{"compound": "Ni2VAl", "space_group": "Fm-3m", "method": "r2SCAN meta-GGA", "R(450 nm) [%]": 59, "R(550 nm) [%]": 55, "R(633 nm) [%]": 46, "R(650 nm) [%]": 44}
{"compound": "Y3ScZn2", "space_group": "No. 26", "method": "r2SCAN meta-GGA", "R(450 nm) [%]": 49, "R(550 nm) [%]": 53, "R(633 nm) [%]": 54, "R(650 nm) [%]": 55}
{"compound": "Sr2MgZn2", "space_group": "No. 127", "method": "r2SCAN meta-GGA", "R(450 nm) [%]": 56, "R(550 nm) [%]": 52, "R(633 nm) [%]": 71, "R(650 nm) [%]": 72}
{"compound": "Pt9ZnIn2", "space_group": "No. 123", "method": "r2SCAN meta-GGA", "R(450 nm) [%]": 59, "R(550 nm) [%]": 70, "R(633 nm) [%]": 63, "R(650 nm) [%]": 62}
{"compound": "TaAgAl2", "space_group": "No. 123", "method": "r2SCAN meta-GGA", "R(450 nm) [%]": 50, "R(550 nm) [%]": 50, "R(633 nm) [%]": 53, "R(650 nm) [%]": 54}
{"compound": "RbAcPd6O8", "space_group": "No. 200", "method": "r2SCAN meta-GGA", "R(450 nm) [%]": 37, "R(550 nm) [%]": 33, "R(633 nm) [%]": 33, "R(650 nm) [%]": 37}
{"compound": "CaGe2", "space_group": "No. 186", "method": "r2SCAN meta-GGA", "R(450 nm) [%]": 50, "R(550 nm) [%]": 46, "R(633 nm) [%]": 45, "R(650 nm) [%]": 44}
{"compound": "Zr2GeC MAX phase", "space_group": "No. 194", "method": "r2SCAN meta-GGA", "R(450 nm) [%]": 50, "R(550 nm) [%]": 52, "R(633 nm) [%]": 51, "R(650 nm) [%]": 51}
{"compound": "V3W", "space_group": "No. 225", "method": "r2SCAN meta-GGA", "R(450 nm) [%]": 53, "R(550 nm) [%]": 55, "R(633 nm) [%]": 56, "R(650 nm) [%]": 56}
{"compound": "CaPaNi2P2", "space_group": "No. 164", "method": "r2SCAN meta-GGA", "R(450 nm) [%]": 41, "R(550 nm) [%]": 51, "R(633 nm) [%]": 49, "R(650 nm) [%]": 49}
{"compound": "Bi3Te2Se2", "space_group": "No. 12", "method": "r²SCAN+rVV10", "R(450 nm) [%]": 57, "R(550 nm) [%]": 56, "R(633 nm) [%]": 53, "R(650 nm) [%]": 52}
{"compound": "CaPd10P3", "space_group": "No. 225", "method": "r2SCAN meta-GGA", "R(450 nm) [%]": 46, "R(550 nm) [%]": 52, "R(633 nm) [%]": 59, "R(650 nm) [%]": 59}
{"compound": "VFe4Zn", "space_group": "No. 216", "method": "r2SCAN meta-GGA", "R(450 nm) [%]": 55, "R(550 nm) [%]": 59, "R(633 nm) [%]": 56, "R(650 nm) [%]": 56}
{"compound": "LaPd2SnSb", "space_group": "No. 129", "method": "r2SCAN meta-GGA", "R(450 nm) [%]": 38, "R(550 nm) [%]": 53, "R(633 nm) [%]": 52, "R(650 nm) [%]": 52}
{"compound": "NiPdAuSn", "space_group": "No. 216", "method": "r2SCAN meta-GGA", "R(450 nm) [%]": 48, "R(550 nm) [%]": 50, "R(633 nm) [%]": 48, "R(650 nm) [%]": 48}
{"compound": "Ca4RuAg", "space_group": "No. 15", "method": "r2SCAN meta-GGA", "R(450 nm) [%]": 52, "R(550 nm) [%]": 58, "R(633 nm) [%]": 63, "R(650 nm) [%]": 63}
{"compound": "La5Pb3As", "space_group": "P63/mcm", "method": "r2SCAN meta-GGA", "R(450 nm) [%]": 41, "R(550 nm) [%]": 47, "R(633 nm) [%]": 46, "R(650 nm) [%]": 45}
{"compound": "PdAg2Au3", "space_group": "No. 70", "method": "r2SCAN meta-GGA", "R(450 nm) [%]": 51, "R(550 nm) [%]": 60, "R(633 nm) [%]": 65, "R(650 nm) [%]": 66}
{"compound": "Sc8Ru2Zn", "space_group": "Imm2", "method": "r2SCAN meta-GGA", "R(450 nm) [%]": 50, "R(550 nm) [%]": 52, "R(633 nm) [%]": 53, "R(650 nm) [%]": 53}
{"compound": "Hf3ZrSi4", "space_group": "No. 6", "method": "r2SCAN meta-GGA", "R(450 nm) [%]": 43, "R(550 nm) [%]": 49, "R(633 nm) [%]": 53, "R(650 nm) [%]": 54}
{"compound": "Pd8Si2Sb", "space_group": "C2/m", "method": "r2SCAN meta-GGA", "R(450 nm) [%]": 50, "R(550 nm) [%]": 54, "R(633 nm) [%]": 55, "R(650 nm) [%]": 56}
{"compound": "Y5AuAl4", "space_group": "P4/mmm", "method": "r2SCAN meta-GGA", "R(450 nm) [%]": 56, "R(550 nm) [%]": 58, "R(633 nm) [%]": 61, "R(650 nm) [%]": 60}
{"compound": "Y2Ni2Sb", "space_group": "No. 127", "method": "r2SCAN meta-GGA", "R(450 nm) [%]": 50, "R(550 nm) [%]": 54, "R(633 nm) [%]": 57, "R(650 nm) [%]": 57}
{"compound": "Ru2RhGa3", "space_group": "Cmmm", "method": "r2SCAN meta-GGA", "R(450 nm) [%]": 43, "R(550 nm) [%]": 41, "R(633 nm) [%]": 35, "R(650 nm) [%]": 35}
{"compound": "Y2Pd3AuGa4", "space_group": "No. 115", "method": "r2SCAN meta-GGA", "R(450 nm) [%]": 45, "R(550 nm) [%]": 57, "R(633 nm) [%]": 70, "R(650 nm) [%]": 71}
{"compound": "HfRu6Ga5", "space_group": "No. 65", "method": "r2SCAN meta-GGA", "R(450 nm) [%]": 44, "R(550 nm) [%]": 41, "R(633 nm) [%]": 35, "R(650 nm) [%]": 34}
{"compound": "V2CrSi", "space_group": "No. 40", "method": "r2SCAN meta-GGA", "R(450 nm) [%]": 61, "R(550 nm) [%]": 61, "R(633 nm) [%]": 62, "R(650 nm) [%]": 62}
{"compound": "Ti4TaB6", "space_group": "No. 65", "method": "r2SCAN meta-GGA", "R(450 nm) [%]": 46, "R(550 nm) [%]": 50, "R(633 nm) [%]": 51, "R(650 nm) [%]": 52}
{"compound": "Ru2HfIn", "space_group": "No. 123", "method": "r2SCAN meta-GGA", "R(450 nm) [%]": 45, "R(550 nm) [%]": 49, "R(633 nm) [%]": 46, "R(650 nm) [%]": 45}
{"compound": "Fe3Pt", "space_group": "Pmmm", "method": "r2SCAN meta-GGA", "R(450 nm) [%]": 56, "R(550 nm) [%]": 58, "R(633 nm) [%]": 58, "R(650 nm) [%]": 59}
{"compound": "RhPtBi4", "space_group": "No. 14", "method": "r²SCAN+rVV10", "R(450 nm) [%]": 64, "R(550 nm) [%]": 65, "R(633 nm) [%]": 64, "R(650 nm) [%]": 63}
{"compound": "WNiP8", "space_group": "No. 163", "method": "r2SCAN meta-GGA", "R(450 nm) [%]": 47, "R(550 nm) [%]": 51, "R(633 nm) [%]": 52, "R(650 nm) [%]": 53}